tetragonal Al2In2Sr (#139) by DFT-r2SCAN (remark: metallic, and in good metals electrons carry most of the heat) → ratio of bulk modulus to shear modulus 2.00, longitudinal elastic wave velocity (v_l) 4.14 km s⁻¹, transverse sound velocity 2.27 km s⁻¹, average sound velocity 2.53 km s⁻¹, T_Debye 256 K, minimum lattice thermal conductivity κ_min 0.56 W/(m·K)
monoclinic CoMn2S6 (#12) by HSE12s → highest spin moment of any atom 3.626 μB
rhombohedral TaHf3Sc3N8 (#166) by DFT-r2SCAN → 450 nm reflectance 24 %, 550 nm reflectance 11 %, 633 nm reflectance 3 %, 650 nm reflectance 4 %
tetragonal Ag2BeGeS4 (#82), +3.38% [110]/[001] shear strain by DFT-r2SCAN → lowest q = 0 optical phonon frequency ν_opt (minus sign if imaginary) 36.59 cm^-1, relative permittivity ε_r (electronic contribution, averaged over directions) 6.461, isotropically averaged refractive index n(λ → ∞) 2.542
monoclinic PdMg11Ba (#12) by DFT-r2SCAN → C44 37.2 GPa, C55 17.5 GPa, C66 8.1 GPa, C15 0.1 GPa, C25 -8.2 GPa, C35 2.1 GPa
CsRbIn2O4 (I-4) by MACE-MPA-0 (machine-learned potential) → C44 18.07 GPa, ω_max(Γ) of the simulation cell 631.0 cm^-1, polycrystalline Poisson's ratio ν (Hill average) 0.345, polycrystalline longitudinal sound velocity 3.402 km s⁻¹, transverse sound velocity v_t of the polycrystalline aggregate 1.653 km s⁻¹, Debye temperature (elastic) 199.7 K
Sr2NiIrGe2 (Ibam) by r2SCAN+rVV10 → nearest-neighbour Ni–Ge distance 2.38 Å, nearest-neighbour Ir–Ge distance 2.45 Å, nearest-neighbour Sr–Ge distance 3.10 Å
Y2Pd9In (P4/mmm) by DFT-r2SCAN → interband imaginary permittivity ε″ at 3 eV 17, interband imaginary permittivity ε″ at 5 eV 8.2